1. LiEuAs [P-6m2, No. 187]: r2SCAN largest local moment 6.84 Bohr magnetons, net magnetization 1.21 T, absolute DOS spin polarization at EF 100 %, lowest energy among non-FM spin configurations, referenced to FM 12 meV per magnetic atom
2. Cs₂ReBr₆ [Fm-3m, No. 225]: PBE computed min. direct gap 1.28 eV
3. GaScIn₂N₄ [I-4m2, No. 119]: PBEsol E_form -0.4 eV/atom
4. GaBH₄ [R3m, No. 160]: r2SCAN density 2.19 g/cm3, E_hull (compound itself excluded from the hull) 144 meV atom⁻¹, E_coh 2.97 eV/atom
5. SrLa₃Bi₂ [Immm, No. 71]: SevenNet-0 (machine-learned potential) E_form -0.7 eV/atom
6. LaIn₃Te₄ [Pm-3m, No. 221]: anisotropic Eliashberg theory in PBEsol critical temperature within the anisotropic Migdal–Eliashberg formalism 1.7 K
7. Zr₃ScRu₄ [Im-3m, No. 229]: WC (remark: doubtful: it includes the strain energy of another functional's geometry) E_mix (ref. ZrRu and ScRu, both Pm-3m) -49.75 meV atom⁻¹
8. MgMnCl₄ [Fdd2, No. 43], transition: Néel: PBE force theorem, Monte Carlo Néel temperature from the magnetic force theorem 114 K
9. CdHgSe2 [P3m1]: Stillinger-Weber (force field) volume per atom 28 Å^3/atom
10. GaN with 32% AlN, doped with 10^16.35 cm⁻³ Zn, grown at 800 °C with anion share 0.9 and 10^−6 bar of hydrogen: HSE (33% exact exchange) (remark: hydrogen from H2 or its compound with the anion, whichever gives it the lower chemical potential) thermal ionisation energy of the acceptor 0.821 eV
11. Li₆MgBr₆Cl₂ [R3m, No. 160]: r2SCAN volume per atom 21 Å^3/atom
12. Cs₂RbAlF₆ [Fm-3m, No. 225]: r2SCAN volume per atom 18 Å^3/atom
13. rock-salt CaS [Fm-3m]: HSE06 computed min. direct gap 4.478 eV [lab value: smallest direct gap 5.3 eV]
14. BaZn₂ [P6/mmm, No. 191]: PBEsol with the coupling to phonons electronic specific heat coefficient γ 7.88 mJ/(mol K²)
15. NaLa2Si2Te2 [R-3m]: r2SCAN E_form -1.2 eV/atom
16. nickel(II) chromite [I4₁/amd, No. 141]: PBE+U computed min. direct gap 2.06 eV [lab value: NiCr2O4 (spinel, Fd-3m): optical gap 1.8 eV (ceramic, 298 K, direct-transition plot, UV-Vis absorption)]
17. CdPb₃ [Pm-3m, No. 221]: r2SCAN density 10.42 g/cm3, mean distance to the closest neighbouring atom 3.459 angstrom, a 4.891 angstrom, mean Pb–neighbor distance (12 nearest neighbors) 3.459 angstrom, mean Cd–neighbor distance (12 nearest neighbors) 3.459 angstrom
18. Li₄IBr₃ [Pm-3m, No. 221]: vdW-DF effective mass of electrons 0.36 m₀
19. MoSiC₂ [P-4m2, No. 115]: PBEsol DOS within ~0.2 eV of EF 0.674 states/eV per atom, ⟨vF⟩ 3.856 10⁵ m/s, isotropic shear modulus μ (Hill approximation) 56.29 GPa, polycrystalline Young's modulus (Hill) 155.4 GPa, C11 317.7 GPa, C12 121.8 GPa
20. Na₂As₂SeS₃ [P1, No. 1]: r2SCAN, static, by perturbation theory static powder d_eff 54.43 pm/V, maximum co-polarised NLO coefficient d in the static limit 122.32 pm/V
21. PrPd₆In₆ [P6/mmm, No. 191]: r2SCAN+rVV10 density 9.84 g/cm3, E_hull (compound itself excluded from the hull) 55 meV atom⁻¹, total DOS at the Fermi energy 0.39 per eV per atom
22. MoF3 [Pm-3m]: r2SCAN+U frozen-geometry energy gain of ferromagnetic over antiparallel order -92.6 meV per magnetic atom, shift in FM stabilisation energy relative to antiparallel order for each 1% of volume expansion 4.08 meV per magnetic atom, ratio of local moment magnitudes in the ferromagnetic state to those in the antiferromagnetic state 1.01, volume change on going from antiparallel to parallel spin order 0.89 %, relative decrease in the AFM stabilization energy for a 1% volume expansion 4.4 %, energy difference EFM − E_AFM at the same geometry 93 meV per magnetic atom
23. Li2MnO2 [P-3m1]: HSE06 computed min. direct gap 4.39 eV
24. GdAu [Immm, No. 71]: r2SCAN bulk modulus 86 GPa